Formula; Space group; System; Theory; Remark; Result
monoclinic Ni3CoSi4; #6; (001) surface, Si termination above Ni and, on the other side, Si termination above Ni, Ni, Si, Si and Co; DFT (r2SCAN); -; "surface energy averaged over both terminations 2.04 J/m²; tensile surface stress averaged over both faces and all in-plane directions -0.7 N/m"
cubic SnBaO3; -; O vacancy migration, ion charge: -2, path: the easiest; r²SCAN on a learned potential's paths; -; migration energy barrier 0.91 eV
Cd2HgZnS4; R3m; -; Stillinger-Weber (force field); without LO-TO splitting; maximum zone-center phonon frequency (no LO-TO splitting) 442 cm⁻¹
monoclinic Au2PtF6; #14; -; r²SCAN+rVV10; -; "in-plane electron mass 1.6 m_0; DOS effective mass m_d* of the conduction band 3.4 m_0; N_c at room temperature 1.6e+20 per cm³; energy distance from the lowest conduction band to the next 0.00 eV; effective mass of holes 2.2 m_0; effective mass of holes within the layers 1.5 m_0"